First-principles data

According to r²SCAN, BaYPuO6 in P-31c has an abs(m_spin) on Pu (SOC) of 1.06 μ_B and a net spin magnetic moment including spin–orbit interaction of 0.96 μB per formula unit.

At the r2SCAN+rVV10 level, KPdUSe3 in Cmcm shows an abs(m_spin) on U (SOC) of 1.46 μ_B.

According to r²SCAN, orthorhombic VNi₆Pt₅ in No. 71 has an abs(m_spin) on V (SOC) of 1.11 μ_B, an abs(m_spin) on Ni (SOC) of 0.59 μ_B, an abs(m_spin) on Pt (SOC) of 0.24 μ_B and a net spin magnetic moment including spin–orbit interaction of 3.16 μB per formula unit.

According to r2SCAN+rVV10, CeHICl in P-3m1 has an abs(m_spin) on Ce (SOC) of 0.92 μ_B and a net spin magnetic moment including spin–orbit interaction of 0.99 μB per formula unit.

At the r²SCAN level, orthorhombic Rh₂Pt₃Cu₃ in No. 71 shows an abs(m_spin) on Rh (SOC) of 0.81 μ_B.

According to r²SCAN, monoclinic Li₂UV₂S₆ in No. 12 has an abs(m_spin) on U (SOC) of 1.47 μ_B and an abs(m_spin) on V (SOC) of 1.91 μ_B.

At the r²SCAN level, VPd6Au2 in P-62m shows an abs(m_spin) on V (SOC) of 0.94 μ_B.

At the r2SCAN+U level, MnWO4 in P2/c shows an abs(m_spin) on Mn (SOC) of 4.18 μ_B.